DFT results

compound & space group & method & result \\
\hline
AuInMgZr & #47 & r²SCAN & ħω_p (intraband, unscreened) 4.54 eV; minimum unscreened plasma energy over polarizations 4.15 eV; lowest plasmon energy 12.91 eV; total solar absorptance of an opaque surface 47 %; luminous transmittance T$_{lum}$ for a 10 nm thin film 38 %; width of the photon-energy range with hyperbolic dispersion 0.00 eV \\
Cs2CaInSb2 & Ibam & r²SCAN+rVV10 & ħω_p (intraband, unscreened) 1.87 eV; minimum unscreened plasma energy over polarizations 0.43 eV; lowest plasmon energy 0.76 eV; onset of interband transitions 0.88 eV; optical transparency window width ΔE above the plasmon 0.12 eV; total solar absorptance of an opaque surface 68 % \\
FeNiPt$_4$ & #65 & r²SCAN & ħω_p (intraband, unscreened) 6.49 eV; minimum unscreened plasma energy over polarizations 5.66 eV; −ε′/ε″ (633 nm) 0.49; total solar absorptance of an opaque surface 28 %; luminous transmittance T$_{lum}$ for a 10 nm thin film 15 %; width of the photon-energy range with hyperbolic dispersion 0.00 eV \\
NiS$_2$SeY$_4$ & #10 & r²SCAN & ħω_p (intraband, unscreened) 2.80 eV; minimum unscreened plasma energy over polarizations 2.59 eV; lowest plasmon energy 16.56 eV; total solar absorptance of an opaque surface 55 %; luminous transmittance T$_{lum}$ for a 10 nm thin film 51 %; width of the photon-energy range with hyperbolic dispersion 0.00 eV \\
In$_4$MgPt & #140 & r²SCAN & ħω_p (intraband, unscreened) 4.94 eV; minimum unscreened plasma energy over polarizations 4.06 eV; lowest plasmon energy 12.15 eV; −ε′/ε″ (633 nm) 0.16; total solar absorptance of an opaque surface 32 %; luminous transmittance T$_{lum}$ for a 10 nm thin film 14 % \\
Co4BP3 & Pm & r²SCAN & ħω_p (intraband, unscreened) 3.56 eV; minimum unscreened plasma energy over polarizations 2.61 eV; lowest plasmon energy 22.92 eV; total solar absorptance of an opaque surface 52 %; luminous transmittance T$_{lum}$ for a 10 nm thin film 21 %; width of the photon-energy range with hyperbolic dispersion 0.15 eV \\
AlCaGaIr & #12 & r²SCAN & ħω_p (intraband, unscreened) 4.58 eV; minimum unscreened plasma energy over polarizations 2.44 eV; lowest plasmon energy 14.78 eV; −ε′/ε″ (633 nm) 0.68; total solar absorptance of an opaque surface 41 %; luminous transmittance T$_{lum}$ for a 10 nm thin film 42 % \\
Mg$_2$NSn & #194 & r²SCAN & ħω_p (intraband, unscreened) 6.18 eV; minimum unscreened plasma energy over polarizations 1.96 eV; lowest plasmon energy 10.64 eV; −ε′/ε″ (633 nm) 0.97; total solar absorptance of an opaque surface 38 % \\
Ca$_4$In$_2$Zn & #166 & r²SCAN & ħω_p (intraband, unscreened) 2.61 eV; minimum unscreened plasma energy over polarizations 2.42 eV; lowest plasmon energy 10.22 eV; −ε′/ε″ (633 nm) 0.07; total solar absorptance of an opaque surface 43 %; luminous transmittance T$_{lum}$ for a 10 nm thin film 34 % \\
Ag$_3$Ca$_4$Pt & #123 & r²SCAN & ħω_p (intraband, unscreened) 5.58 eV; minimum unscreened plasma energy over polarizations 5.52 eV; lowest plasmon energy 10.50 eV; −ε′/ε″ (633 nm) 1.2; total solar absorptance of an opaque surface 31 %; luminous transmittance T$_{lum}$ for a 10 nm thin film 47 % \\
Mg$_2$RhZn$_6$ & #136 & r²SCAN & ħω_p (intraband, unscreened) 6.05 eV; minimum unscreened plasma energy over polarizations 5.77 eV; lowest plasmon energy 13.41 eV; −ε′/ε″ (633 nm) 0.72; total solar absorptance of an opaque surface 28 %; luminous transmittance T$_{lum}$ for a 10 nm thin film 21 % \\
SeSnTi & #129 & r²SCAN & ħω_p (intraband, unscreened) 2.85 eV; minimum unscreened plasma energy over polarizations 0.60 eV; lowest plasmon energy 17.54 eV; total solar absorptance of an opaque surface 50 %; luminous transmittance T$_{lum}$ for a 10 nm thin film 18 %; width of the photon-energy range with hyperbolic dispersion 0.24 eV \\
B$_2$BaRh$_3$ & #191 & r²SCAN & ħω_p (intraband, unscreened) 3.69 eV; minimum unscreened plasma energy over polarizations 3.25 eV; lowest plasmon energy 11.96 eV; −ε′/ε″ (633 nm) 0.03; total solar absorptance of an opaque surface 49 %; luminous transmittance T$_{lum}$ for a 10 nm thin film 30 % \\
CuIn$_3$Pd$_{12}$ & #123 & r²SCAN & ħω_p (intraband, unscreened) 3.98 eV; minimum unscreened plasma energy over polarizations 3.58 eV; −ε′/ε″ (633 nm) 0.42; total solar absorptance of an opaque surface 33 %; luminous transmittance T$_{lum}$ for a 10 nm thin film 24 %; width of the photon-energy range with hyperbolic dispersion 0.00 eV \\
AlLa$_2$Se & #63 & r²SCAN+rVV10 & ħω_p (intraband, unscreened) 2.52 eV; minimum unscreened plasma energy over polarizations 1.82 eV; lowest plasmon energy 11.51 eV; total solar absorptance of an opaque surface 52 %; luminous transmittance T$_{lum}$ for a 10 nm thin film 42 %; width of the photon-energy range with hyperbolic dispersion 0.00 eV \\
GaInSn & #107 & r²SCAN & ħω_p (intraband, unscreened) 9.60 eV; minimum unscreened plasma energy over polarizations 7.85 eV; lowest plasmon energy 12.48 eV; −ε′/ε″ (633 nm) 2.3; total solar absorptance of an opaque surface 11 %; luminous transmittance T$_{lum}$ for a 10 nm thin film 11 % \\
Al$_7$Ca$_2$Zn & #115 & r²SCAN & ħω_p (intraband, unscreened) 4.29 eV; minimum unscreened plasma energy over polarizations 2.14 eV; lowest plasmon energy 13.36 eV; total solar absorptance of an opaque surface 39 %; luminous transmittance T$_{lum}$ for a 10 nm thin film 12 %; width of the photon-energy range with hyperbolic dispersion 0.00 eV \\
BiIn$_3$Pd$_{12}$ & #123 & r²SCAN & ħω_p (intraband, unscreened) 3.55 eV; minimum unscreened plasma energy over polarizations 3.00 eV; −ε′/ε″ (633 nm) 0.29; total solar absorptance of an opaque surface 36 %; luminous transmittance T$_{lum}$ for a 10 nm thin film 18 %; width of the photon-energy range with hyperbolic dispersion 0.00 eV \\
Y2PtIn3 & Pmm2 & r²SCAN & ħω_p (intraband, unscreened) 4.20 eV; minimum unscreened plasma energy over polarizations 2.61 eV; lowest plasmon energy 12.47 eV; −ε′/ε″ (633 nm) 0.03; total solar absorptance of an opaque surface 43 %; luminous transmittance T$_{lum}$ for a 10 nm thin film 25 % \\
AsYZr & #139 & r²SCAN & ħω_p (intraband, unscreened) 3.59 eV; minimum unscreened plasma energy over polarizations 2.33 eV; lowest plasmon energy 16.76 eV; total solar absorptance of an opaque surface 47 %; luminous transmittance T$_{lum}$ for a 10 nm thin film 34 %; width of the photon-energy range with hyperbolic dispersion 0.00 eV \\
Al$_5$IrPa & #123 & r²SCAN & ħω_p (intraband, unscreened) 3.95 eV; minimum unscreened plasma energy over polarizations 2.06 eV; lowest plasmon energy 16.55 eV; −ε′/ε″ (633 nm) 0.06; total solar absorptance of an opaque surface 45 %; luminous transmittance T$_{lum}$ for a 10 nm thin film 25 % \\
Bi$_2$Zr & #12 & r²SCAN+rVV10 & ħω_p (intraband, unscreened) 2.63 eV; minimum unscreened plasma energy over polarizations 2.23 eV; lowest plasmon energy 15.67 eV; total solar absorptance of an opaque surface 45 %; luminous transmittance T$_{lum}$ for a 10 nm thin film 21 %; width of the photon-energy range with hyperbolic dispersion 0.00 eV \\
CoNi & #12 & r²SCAN & ħω_p (intraband, unscreened) 6.91 eV; minimum unscreened plasma energy over polarizations 6.61 eV; −ε′/ε″ (633 nm) 0.46; total solar absorptance of an opaque surface 29 %; luminous transmittance T$_{lum}$ for a 10 nm thin film 15 %; width of the photon-energy range with hyperbolic dispersion 0.00 eV \\
Mg$_3$Sn$_4$Sr$_2$Zn & #115 & r²SCAN & ħω_p (intraband, unscreened) 4.41 eV; minimum unscreened plasma energy over polarizations 0.72 eV; lowest plasmon energy 11.70 eV; total solar absorptance of an opaque surface 45 %; luminous transmittance T$_{lum}$ for a 10 nm thin film 18 %; width of the photon-energy range with hyperbolic dispersion 0.86 eV \\
Ag$_{12}$Sr & #139 & r²SCAN & ħω_p (intraband, unscreened) 6.07 eV; minimum unscreened plasma energy over polarizations 5.83 eV; lowest plasmon energy 7.23 eV; −ε′/ε″ (633 nm) 3.5; total solar absorptance of an opaque surface 15 %; luminous transmittance T$_{lum}$ for a 10 nm thin film 50 % \\
CuTe$_2$Zn & #160 & r²SCAN+rVV10 & ħω_p (intraband, unscreened) 3.85 eV; minimum unscreened plasma energy over polarizations 3.56 eV; lowest plasmon energy 1.89 eV; optical transparency window width ΔE above the plasmon 0.98 eV; total solar absorptance of an opaque surface 54 %; luminous transmittance T$_{lum}$ for a 10 nm thin film 92 % \\
Y6AsP3S2 & C2/m & r²SCAN & ħω_p (intraband, unscreened) 4.35 eV; minimum unscreened plasma energy over polarizations 4.24 eV; lowest plasmon energy 1.43 eV; optical transparency window width ΔE above the plasmon 0.20 eV; total solar absorptance of an opaque surface 59 %; luminous transmittance T$_{lum}$ for a 10 nm thin film 63 % \\
IrNiY$_3$ & #12 & r²SCAN & ħω_p (intraband, unscreened) 2.57 eV; minimum unscreened plasma energy over polarizations 1.97 eV; lowest plasmon energy 13.67 eV; −ε′/ε″ (633 nm) 0.01; total solar absorptance of an opaque surface 43 %; luminous transmittance T$_{lum}$ for a 10 nm thin film 26 % \\
GePtU & #44 & r²SCAN & ħω_p (intraband, unscreened) 0.88 eV; minimum unscreened plasma energy over polarizations 0.71 eV; lowest plasmon energy 14.73 eV; total solar absorptance of an opaque surface 47 %; luminous transmittance T$_{lum}$ for a 10 nm thin film 22 %; width of the photon-energy range with hyperbolic dispersion 0.00 eV \\
Cr$_3$Mn & #71 & r²SCAN & ħω_p (intraband, unscreened) 3.27 eV; minimum unscreened plasma energy over polarizations 2.61 eV; lowest plasmon energy 15.46 eV; total solar absorptance of an opaque surface 51 %; luminous transmittance T$_{lum}$ for a 10 nm thin film 32 %; width of the photon-energy range with hyperbolic dispersion 0.00 eV \\
Y2Sc2Si2O & I4/mmm & r²SCAN & ħω_p (intraband, unscreened) 2.51 eV; minimum unscreened plasma energy over polarizations 2.25 eV; lowest plasmon energy 14.74 eV; total solar absorptance of an opaque surface 55 %; luminous transmittance T$_{lum}$ for a 10 nm thin film 28 %; width of the photon-energy range with hyperbolic dispersion 0.00 eV \\
Au$_2$Ba$_3$P$_4$ & #12 & r²SCAN+rVV10 & ħω_p (intraband, unscreened) 2.59 eV; minimum unscreened plasma energy over polarizations 1.28 eV; lowest plasmon energy 11.99 eV; total solar absorptance of an opaque surface 59 %; luminous transmittance T$_{lum}$ for a 10 nm thin film 37 %; width of the photon-energy range with hyperbolic dispersion 0.00 eV \\